Computed values

| compound | symmetry | functional | result |
|---|---|---|---|
| MgAg$_{4}$Zn$_{5}$ | P4/mmm | r²SCAN | shear modulus G 26.4 GPa; tensile modulus 72.2 GPa; Poisson's ratio ν 0.37; calculated density 8.23 g/cc; bulk modulus 91.7 GPa; A$_{U}$ 12 |
| LaGaOSe$_{2}$ | Aem2 | SevenNet-0+D3(BJ) (machine-learned potential) | lowest ω$_{opt}$(Γ) (< 0 if imaginary) -104.1 cm-1 |
| SrCa3Zn4 | P4/mmm | r²SCAN | interband imaginary permittivity ε″ at 3 eV 5.0; interband imaginary permittivity ε″ at 5 eV 4.0 |
| LaNiPdGa2 | P4/nmm | r²SCAN | plasma frequency 4.16 eV; rms electron group velocity at E$_{F}$ 4.47 ×10⁵ m/s; bulk resistivity × electron mean free path 13.7 ×10⁻¹⁶ Ω m²; minimum plasma frequency 2.87 eV; maximum plasma frequency 4.68 eV; ρ$_{0λ}$ along the best axis 10.9 ×10⁻¹⁶ Ω m² |